Simulation summary

monoclinic TiCr5P3 (space group P2_1/m) | DFT (r2SCAN) | states at the Fermi level per eV per atom of its element (Ti 3d): 0.75 | states at the Fermi level per eV per atom of its element (Cr 3d): 0.57 | states at the Fermi level per eV per atom of its element (P 3p): 0.076
rhombohedral RaAgF6 (space group R-3m) | DFT (r2SCAN) | mean Bader charge (Ag): 1.78 e | mean Bader charge (Ra): 1.82 e | mean Bader charge (F): -0.60 e
triclinic CuV3O8 (space group P-1) | hybrid DFT (HSE06) | theoretical band gap: 2.4 eV
Ga3PO7(11-20)/CdTe(110) interface | r2SCAN+rVV10 with HSE06 band edges | valence offset (film less substrate): -2.64 eV | conduction offset (film less substrate): 1.53 eV
monoclinic BaSn7S8 (space group Cm), temperature: 600, bands: hse06, carriers: holes, doping: 19 | AMSET without the carriers' screening of phonons (r2SCAN's bands fitted to HSE06's, with spin-orbit coupling) | mobility of holes at 600 K by AMSET: 12 cm²/(V s) | mobility of holes at 600 K by AMSET along the second-best axis: 14 cm²/(V s) | share of polar phonons in the pure crystal's scattering of holes at 600 K: 93 % | rate at which polar phonons scatter holes in the pure crystal at 600 K: 196.5 per ps | mobility with 10¹⁹ holes per cm³ at 600 K by AMSET: 11 cm²/(V s) | conductivity with 10¹⁹ holes per cm³ at 600 K by AMSET: 18 S/cm
Fm-3m Pt(110) on F-43m BeTe(110) | r2SCAN+rVV10 (remark: this method failed a lab check: work of separation) | work of separation: 2.20 J/m²
trigonal Zr6CO2 (space group P-31m) | r2SCAN+rVV10 | volume: 16 Å³/atom
monoclinic CaNiGe (space group C2/m) | DFT (r2SCAN) | field gradient Vzz (Ca): -1.73 ×10²¹ V/m² | field gradient's asymmetry (Ca): 0.77 | quadrupole coupling size (Ca): 1.70 MHz | highest NQR line (Ca): 0.342 MHz | field gradient Vzz (Ni): -3.17 ×10²¹ V/m² | field gradient's asymmetry (Ni): 0.58
Sr2IrSnN (space group P4/mmm) | DFT (r2SCAN) | electrons per atom (filled shells, Ir 5d): 7.6 | band centre from the Fermi level (filled shells, Ir 5d): -2.67 eV | electrons per atom (filled shells, Sn 5s): 1.7 | band centre from the Fermi level (filled shells, Sn 5s): -6.99 eV | electrons per atom (filled shells, Sn 5p): 3.6 | band centre from the Fermi level (filled shells, Sn 5p): -1.43 eV
orthorhombic BaCaTa2O7 (space group Immm), electrons as charge carriers | HSE06 + SOC | Seebeck coefficient at 900 K (doping 1e+18 per cm³): -627 μV/K | Seebeck coefficient at 900 K (doping 1e+19 per cm³): -429 μV/K | Seebeck coefficient at 900 K (doping 1e+20 per cm³): -235 μV/K | Seebeck coefficient at 900 K (doping 1e+21 per cm³): -66 μV/K
2H delafossite CuCrO2, (10-11) surface, outermost layer a half-occupied layer of O, subsurface a half-occupied layer of CuO, a half-occupied layer of Cr, a half-occupied layer of CuO, a half-occupied layer of O and Cr, from the bulk band edges | r2SCAN+U | surface electron affinity: 3.2 eV
monoclinic C12H20N2O2S (space group P2_1) | r2SCAN+rVV10 shifted to the HSE06 gap | onset of direct absorption at 1 per μm: 5.45 eV | theoretical onset above band gap: 0.02 eV | onset of direct absorption at 10 per μm: 5.45 eV | direct absorption at 589 nm: 0.00 per μm | efficiency of an ideal solar cell 0.5 μm thick by direct absorption: 0.0 %